Compound	Symmetry	Method	Result
vacancy-ordered double perovskite potassium hexachlorotitanate	-	r2SCAN+U+rVV10	shear modulus G 11 GPa; elastic modulus (E) 27 GPa
orthorhombic Au2Pt2Mg7	#44	r²SCAN	shear modulus G 30.1 GPa; elastic modulus (E) 79.8 GPa; Poisson's ratio (μ) 0.33; volumetric mass density 7.93 g/cm^3; K 74.5 GPa; Ranganathan–Ostoja-Starzewski anisotropy index 0.98
trigonal Y3As2P	#164	r²SCAN	shear modulus G 59.3 GPa; elastic modulus (E) 144 GPa; Poisson's ratio (μ) 0.21; volumetric mass density 5.14 g/cm^3; K 84.1 GPa; Ranganathan–Ostoja-Starzewski anisotropy index 0.40
tetragonal Al4Fe3Mn2	#139	r²SCAN	shear modulus G 74 GPa; elastic modulus (E) 185 GPa
monoclinic PtRhSr4	#15	r²SCAN	shear modulus G 13 GPa; elastic modulus (E) 35 GPa
rhombohedral CaBaNI	#166	r2SCAN+rVV10	shear modulus G 25 GPa; elastic modulus (E) 64 GPa
Hf2Te3S	C2/m	r2SCAN+rVV10	shear modulus G 14.1 GPa; elastic modulus (E) 35.2 GPa; Poisson's ratio (μ) 0.25; volumetric mass density 7.03 g/cm^3; K 17.8 GPa; Ranganathan–Ostoja-Starzewski anisotropy index 7.1
rhombohedral IrBa2Li	#160	r2SCAN+rVV10	shear modulus G 7 GPa; elastic modulus (E) 19 GPa